HfN3Ta(111) surface in Ibca
functional: r²SCAN
surface ionization energy: 5.62 eV

sodalite-type Mg4N12P6S(110) surface, top layer a half layer of P, then 2 N, from the bulk band edges
functional: r²SCAN
surface ionization energy: 7.09 eV

Ba3MnO9Sn2(0001) surface in P-3m1, top layer a half layer of Mn, then BaO3, from the bulk band edges
functional: r2SCAN+U
surface ionization energy: 4.58 eV

zircon-type CrLuO4(110) surface, 4.9 Å slab
functional: r²SCAN
surface ionization energy: 5.64 eV

calcite-type GaBO3 in R-3c, (10-14) surface, ending in O over GaBO, from the bulk band edges
functional: r²SCAN
surface ionization energy: 8.50 eV

bismuth indate (BiInO3) in C2/c, (111) surface, top layer a half layer of O, then Bi, from the bulk band edges
functional: HSE06
surface ionization energy: 6.67 eV

CaCN2 in R-3m, (10-14) surface, ending in N over CaC, from the bulk band edges
functional: HSE06
surface ionization energy: 6.22 eV

Ba2GdNbO6 in I4/m, (100) surface, ending in O over O and Ba2GdNbO2, from the bulk band edges
functional: r²SCAN
surface ionization energy: 5.89 eV

Al2Cu2S3Te(11-1) surface in C2, top layer Cu, then 2 S, from the bulk band edges
functional: HSE06
surface ionization energy: 6.27 eV

orthorhombic strontium dihydride(101) surface, top layer SrH, then H, from the bulk band edges
functional: r²SCAN
surface ionization energy: 4.33 eV

Bi6MgNb3O18 in P1, (001) surface, ending in O over O and Nb2O, from the bulk band edges
functional: r²SCAN
surface ionization energy: 6.75 eV

Mg3PdO2(BO3)2 in C2/m, (100) surface, ending in O over Mg, O and B, from the bulk band edges
functional: HSE06
surface ionization energy: 7.59 eV

Cu2HgSiSSe3 in Cm, (010) surface, 4.0 Å film
functional: r²SCAN
surface ionization energy: 5.78 eV

At4MgSn in C2/m, two-dimensional crystal, 2 ML
functional: r2SCAN+rVV10
surface ionization energy: 5.30 eV

iron(III) titanate (Fe2TiO5) in C2/c, (001) surface, top layer O, then Fe, from the bulk band edges
functional: r2SCAN+U
surface ionization energy: 7.15 eV

TiGe2O6 in C2/c, (11-1) surface, ending in O over Ge, from the bulk band edges
functional: r²SCAN
surface ionization energy: 8.55 eV

HgCdO2 in R-3m, (11-20) surface, ending in HgCdO2 over HgCdO2, from the bulk band edges
functional: HSE06
surface ionization energy: 5.97 eV

Mg3VS4 in I4/mmm, (100) surface
functional: r2SCAN+rVV10
surface ionization energy: 4.23 eV

SbScSe2Te, neutral vacancy on the Se sublattice (VSe) (next to 2 Sb and 1 Sc) in a sheet, 30 atoms/cell
functional: PBEsol
remark: doubtful
ionization potential: 4.38 eV

O3RhSr2(101) surface in Immm, top layer Sr, then O, from the bulk band edges
functional: HSE06
surface ionization energy: 2.39 eV

Sc2Se2Te(100) surface in Immm, 3.9 Å slab
functional: HSE06
surface ionization energy: 5.89 eV

MnO8Pd2Zn2(310) surface in C2/m, top layer O, then O, from the bulk band edges
functional: r²SCAN
surface ionization energy: 7.55 eV

BiCaFS2(100) surface in P4/nmm, top layer BiCaFS2, then BiCaFS2, from the bulk band edges
functional: HSE06
surface ionization energy: 4.99 eV

α-distrontium divanadate(100) surface in P-1, top layer 2 O, then O, from the bulk band edges
functional: HSE06
surface ionization energy: 8.60 eV

BaCaGe in Pnma, (100) surface, 17.0 Å film
functional: WC
surface ionization energy: 3.00 eV

O12PtSr4Zr3(001) surface in P-1, top layer 2 O, then 2 Zr, from the bulk band edges
functional: r²SCAN
surface ionization energy: 4.98 eV

NaAlS2 in Pbca, (001) surface
functional: r2SCAN+rVV10
surface ionization energy: 6.11 eV

In3AlSb4 in I-42m, (110) surface, ending in InAlSb2 over Sb, from the bulk band edges
functional: HSE06
surface ionization energy: 4.96 eV

BiCoO(AsO4) in P-1, (010) surface, ending in half a plane of O over Co, from the bulk band edges
functional: HSE06
surface ionization energy: 7.22 eV

BiCa2LaO6(11-20) surface in R-3, 6.0 Å slab
functional: PBEsol+D3(BJ)
surface ionization energy: 5.48 eV

LaP6Si2(110) surface in Cmc21, top layer 2 P, then SiP2, from the bulk band edges
functional: HSE06
surface ionization energy: 5.34 eV

CoNb2(P2O7)3 in P21/c, (010) surface, ending in O over O, half a plane of O and O, from the bulk band edges
functional: r2SCAN+U
surface ionization energy: 8.49 eV